{"compound": "MgAsP", "space_group": "C222, orthorhombic", "system": "[001]–[010] shear strain: +1.5%", "method": "HSE06", "calculated band gap E_g [eV]": 1.76}
{"compound": "Ni2Ti13", "space_group": "P-1, triclinic", "method": "HSE06", "density of states within about 0.4 eV of the Fermi energy [states/eV per atom]": 0.686}
{"compound": "Ga2Ba5As", "space_group": "I4/mcm, tetragonal", "method": "r2SCAN", "DOS-weighted average of E − E_F over occupied As 4s states [eV]": -10.03, "arsenic 4p occupation number per atom": 4.9, "DOS-weighted average of E − E_F over occupied As 4p states [eV]": -2.09}
{"compound": "SnZnAg2Te4", "space_group": "I-4, tetragonal", "system": "point defect Al_Zn, at the chemical potential limit most favorable to the defect", "method": "r2SCAN+rVV10 with HSE06 band edges", "E_form (E_F at midgap) [eV]": 0.38}
{"compound": "TeSe3O", "space_group": "P1, triclinic", "method": "r2SCAN+SOC", "remark": "The undoped crystal's own electrons and holes change the coefficient by 10 μV/K or more up to 10¹⁸ per cm³ at 900 K, and the second set's often at heavier doping and lower temperature too. Those values hang on the gap, and on giving electrons and holes the same relaxation time. r2SCAN usually makes a gap too narrow. HSE06 gives these bands a gap of 1.97 eV", "intrinsic S at 900 K [μV K⁻¹]": -262}
{"compound": "PuBaBr6", "space_group": "R-3, rhombohedral", "method": "r2SCAN+rVV10", "J_s [T]": 0.16}
{"compound": "ScPtZn4", "space_group": "Pmma", "method": "r2SCAN", "electronic density of states at the Fermi level N(E_F) [per eV per atom]": 0.40}
{"compound": "HfTiNb4", "space_group": "C2/m", "system": "2 + 2 superlattice", "method": "r2SCAN+SOC", "remark": "doubtful: it includes the strain energy of another functional's geometry", "E_f [eV/atom]": 0.06}
{"compound": "CaN2H4", "space_group": "P21/c, monoclinic", "method": "r2SCAN", "mean vibrational wavenumber of the Ca sublattice [1/cm]": 202, "mean vibrational wavenumber of the N sublattice [1/cm]": 427, "mean vibrational wavenumber of the H sublattice [1/cm]": 1551}
{"compound": "gamma1-Al4Cu9", "method": "r2SCAN", "V/N [Å³ per atom]": 12.3}
{"compound": "ZnCu2SiSe2S2", "space_group": "Fmm2, orthorhombic", "system": "at a temperature of 600 K", "method": "r2SCAN", "κ_L ∥ a (within one 100 nm grain) [W/(m K)]": 1.6, "b-axis κ_ph within one 100 nm crystallite [W/(m K)]": 1.7, "lattice thermal conductivity along the c axis within a single 100 nm grain [W/(m K)]": 1.4}
{"compound": "Ag2InGaTe4", "space_group": "I-4", "system": "holes", "method": "HSE06+SOC", "thermopower at 600 K for a doping level of 1e+18 cm⁻³ [μV K⁻¹]": 540, "thermopower at 600 K for a doping level of 1e+19 cm⁻³ [μV K⁻¹]": 345, "thermopower at 600 K for a doping level of 1e+20 cm⁻³ [μV K⁻¹]": 170, "thermopower at 600 K for a doping level of 1e+21 cm⁻³ [μV K⁻¹]": 58}
{"compound": "ZrAgNS", "space_group": "Pmmn, orthorhombic", "method": "r2SCAN", "crystallographic density D_x [g/cm^3]": 6.04, "E_coh per atom [eV/atom]": 5.30}
{"compound": "Hf3SSe4Te", "space_group": "P3m1", "system": "+0.5% uniaxial strain along [11-20]", "method": "rVV10", "V/N [Å³ per atom]": 26.2}
{"compound": "SrZnOS", "space_group": "Cmc21", "method": "r2SCAN", "remark": "signs depend on the cell's orientation", "e15 [C/m²]": -0.31, "e24 [C/m²]": -0.38, "e31 [C/m²]": -0.20, "e32 [C/m²]": -0.35, "e33 [C/m²]": 0.04}
{"compound": "NpCr2K3S6", "space_group": "C2/m, monoclinic", "method": "r2SCAN", "V/N [Å³ per atom]": 22.6}